Simulation summary

[r²SCAN] Zn₃Au₄ (space group I4/mmm, #139): electrons per atom (filled shells, Au 5d) = 9.8, band centre from the Fermi level (filled shells, Au 5d) = -4.75 eV, electrons per atom (filled shells, Zn 3d) = 10, band centre from the Fermi level (filled shells, Zn 3d) = -7.68 eV
[r2SCAN+U] CaWF5 (space group C2/c): electrons per atom (filled shells, W 5d) = 3.8, band centre from the valence band top (filled shells, W 5d) = -2.66 eV, electrons per atom (filled shells, F 2p) = 5.7, band centre from the valence band top (filled shells, F 2p) = -5.23 eV
[r²SCAN] Bi₃AgBa₄O₁₂ (space group Im3̄m, #229): electrons per atom (filled shells, Bi 6p) = 1.1, band centre from the Fermi level (filled shells, Bi 6p) = -4.74 eV, electrons per atom (filled shells, O 2p) = 5.1, band centre from the Fermi level (filled shells, O 2p) = -2.56 eV
[r²SCAN] CaPd3Si2 (space group P6/mmm): electrons per atom (filled shells, Pd 4d) = 9.3, band centre from the Fermi level (filled shells, Pd 4d) = -3.95 eV, electrons per atom (filled shells, Si 3p) = 3.0, band centre from the Fermi level (filled shells, Si 3p) = -3.97 eV
[r²SCAN] Sn₃Pt₄PdSr₂ (space group P4̄m2, #115): electrons per atom (filled shells, Pd 4d) = 9.4, band centre from the Fermi level (filled shells, Pd 4d) = -2.40 eV, electrons per atom (filled shells, Pt 5d) = 9.2, band centre from the Fermi level (filled shells, Pt 5d) = -3.28 eV, electrons per atom (filled shells, Sn 5s) = 1.5, band centre from the Fermi level (filled shells, Sn 5s) = -7.86 eV
[r2SCAN+rVV10] Ca₅GeBi₂ (space group Pnma, #62): electrons per atom (filled shells, Ge 4s) = 1.7, band centre from the valence band top (filled shells, Ge 4s) = -7.38 eV, electrons per atom (filled shells, Ge 4p) = 4.5, band centre from the valence band top (filled shells, Ge 4p) = -0.91 eV, electrons per atom (filled shells, Bi 6s) = 1.8, band centre from the valence band top (filled shells, Bi 6s) = -10.24 eV
[r²SCAN] AuNi₆La₁₂ (space group Im3̄, #204): electrons per atom (filled shells, Au 5d) = 9.6, band centre from the Fermi level (filled shells, Au 5d) = -4.29 eV
[r²SCAN] In₃Pt₂Y (space group P6/mmm, #191): electrons per atom (filled shells, Y 4d) = 1.9, band centre from the Fermi level (filled shells, Y 4d) = -2.14 eV, electrons per atom (filled shells, Pt 5d) = 9.1, band centre from the Fermi level (filled shells, Pt 5d) = -3.33 eV, electrons per atom (filled shells, In 5s) = 1.0, band centre from the Fermi level (filled shells, In 5s) = -6.79 eV